Computed values

| formula | symmetry | case | method | electronic heat capacity coefficient γ [mJ/(mol K²)] |
|---|---|---|---|---|
| MoLiPO | Pmma | +1.2% biaxial strain in the (100) plane | PBEsol+DMFT | 11.832 |
| intermetallic RuPt₃ | I4/mmm | - | PBEsol+DMFT | 13.944 |
| Ta7Rh6 | R-3m | - | PBEsol+DMFT | 27.78 |
| ZrTi₂CuN (zirconium titanium copper nitride) | P4/mmm | - | PBEsol+DMFT | 12.120 |